DFT results

At the SOGGA level, LaAu2Ag2 (space group I4/mmm) shows a volume of the conventional unit cell of 209.9 Å³ and a number of formula units Z of 2.
According to GGA-PBE, SnSi5Ge6 (space group Cm) has a unit cell volume of 553.8 Å³ and a number of atoms in the cell of 24.
According to r2SCAN+SOC, ordered HgS₀.₂₅Te₀.₂₅Se₀.₅ (space group Cm) has a cell volume V (16 atoms) of 475.5 Å³ and a volume per atom of 29.72 Å³.
According to r²SCAN, C3 Nb2 Zr1 (space group C2/m) has a volume of the unit cell (Z = 4) of 283.0 Å³ and a volume per atom of 11.79 Å³.
At the SevenNet-l3i5 (machine-learned potential) level, Al2 B2 Fe2 Ni1 (space group Cmmm) shows a unit-cell volume of 140.9 Å³ and a number of formula units Z of 2.
According to PET-OMat-S (machine-learned potential), L12 TiPt₃ (space group Pm-3m) has a unit cell volume (Z = 1) of 61.40 Å³.
According to GGA-PBEsol, ordered Ba₁.₅Sr₁.₅PbS (space group P-4m2) has a volume of the conventional unit cell (10 atoms) of 391.7 Å³ and a volume per atom of 39.17 Å³.
At the r²SCAN level, Bi3 Ge2 O10 Sb1 (space group P1) shows a unit cell volume (16 atoms) of 234.0 Å³ and a volume per atom of 14.63 Å³.
According to optB88-vdW, B2 TiOs has a unit-cell volume of 29.62 Å³ and a number of atoms in the cell of 2.
According to GGA-PBEsol, Ag1 P1 Se1 (space group Pnma) has a volume of the unit cell (12 atoms) of 264.1 Å³.
At the r2SCAN+rVV10 level, Eu2Br5 (space group P21/m) shows a conventional cell volume of 439.0 Å³, a number of formula units Z of 2 and a volume per atom of 31.36 Å³.
According to SCC-DFTB (tight binding), silicon-III has a conventional cell volume of 296.3 Å³ and a number of atoms in the cell of 16.
At the r²SCAN level, ScGaN2 (space group C2/m) shows a unit cell volume of 167.3 Å³ and a number of atoms in the cell of 16.
According to BLYP, scandium dioxide (space group C2/m) has a volume of the unit cell (Z = 4) of 133.8 Å³.
At the GGA-PBEsol level, Ag1 Au1 Si1 Te4 Zn1 (space group I-4) shows a cell volume (16 atoms) of 462.9 Å³.
According to LDA, indium nitride (space group F-43m) has a cell volume V (8 atoms) of 122.9 Å³.